First-principles data

Ti$_{2}$Cu$_{5}$In (space group P4/mmm, No. 123)
functional: r2SCAN meta-GGA
volume: 14.2 Å³ per atom

Sr4NiHg (space group F-43m)
functional: r2SCAN meta-GGA
net magnetic moment: 0.09 μB per atom

lithium iron dioxide (LiFeO$_{2}$) (space group P6$_{2}$22, No. 180)
functional: r²SCAN+U
density: 2.87 g/cm³
observed: LiFeO2 (cubic, Fm-3m): density = 4.368 g/cm³ (single crystal)

C15 LaRh$_{2}$
functional: r2SCAN meta-GGA
density of states within about 0.2 eV of the Fermi level: 0.459 states/eV per atom
Drude plasma energy (mean over directions): 3.705 eV
resistivity times mean free path, ρλ (mean over directions): 17.51 10⁻¹⁶ Ω m²